Calculated properties

Crystal, Space group, Functional, Result
monoclinic Cs2InBi2, C2/m, r2SCAN+rVV10, main component V_zz of the EFG tensor at In 2.70 ×10²¹ V/m²; η_Q(In) 0.95; magnitude of the In quadrupole coupling constant 50.4 MHz; highest NQR transition frequency for In 7.75 MHz
monoclinic Am4Ti4O9S4, Cm, r²SCAN, density of electronic states at ε_F 0.62 per eV per atom